First-principles data

Bi2AlS4I (C2/m) / r²SCAN+rVV10 / dNN(Al–S) 2.37 Å / dNN(Bi–S) 2.66 Å / dNN(Bi–I) 3.37 Å
Na3VO3S (R3c) / r²SCAN / dNN(V–O) 1.69 Å / dNN(V–S) 2.23 Å / dNN(Na–O) 2.35 Å
C26H18I2N2Pd (P-1) / r²SCAN+rVV10 / dNN(H–C) 1.08 Å / dNN(N–C) 1.35 Å / C–C nearest-neighbor distance 1.37 Å / dNN(N–Pd) 2.05 Å / dNN(Pd–I) 2.64 Å
Ta5Mo4Pt (P4/mmm) / r²SCAN / dNN(Ta–Mo) 2.73 Å / dNN(Ta–Pt) 2.82 Å
Tl3U3PuTe8 (R-3m) / r²SCAN+rVV10 / dNN(U–Te) 3.11 Å / dNN(Pu–Te) 3.16 Å / dNN(Tl–Te) 3.42 Å
La7AsBr12 (R-3) / r²SCAN+rVV10 / dNN(La–As) 2.86 Å / dNN(La–Br) 3.01 Å
Sc2Sn3 (Fdd2) / r²SCAN / dNN(Sc–Sn) 2.97 Å
CsNaPtBr6 (P312) / r²SCAN+rVV10 / dNN(Pt–Br) 2.48 Å / dNN(Na–Br) 2.89 Å / dNN(Cs–Br) 3.55 Å
V3PtN (C2/m) / r²SCAN / dNN(V–N) 1.96 Å / dNN(V–Pt) 2.67 Å
Na2TlAlF6 (R3) / r²SCAN / dNN(Al–F) 1.80 Å / dNN(Na–F) 2.22 Å / dNN(Tl–F) 2.55 Å
Ba3BiAs (Cmmm) / r²SCAN+rVV10 / dNN(Ba–As) 3.21 Å / dNN(Ba–Bi) 3.48 Å
Hf2Ni2Zn (P4/mbm) / r²SCAN / Ni–Ni nearest-neighbor distance 2.48 Å / dNN(Hf–Ni) 2.56 Å / dNN(Ni–Zn) 2.73 Å
Pt3Ag2 (I4/mmm) / r²SCAN / Ag–Ag nearest-neighbor distance 2.78 Å / Pt–Pt nearest-neighbor distance 2.78 Å
LiMgAlH6 (P321) / r²SCAN / dNN(Al–H) 1.73 Å / dNN(Li–H) 1.85 Å / dNN(Mg–H) 1.91 Å
AgTi4Se8 (F-43m) / r²SCAN / dNN(Ag–Se) 2.52 Å / dNN(Ti–Se) 2.55 Å
Cu2ZnO4 (P3m1) / r²SCAN / dNN(Cu–O) 1.91 Å / dNN(Zn–O) 1.93 Å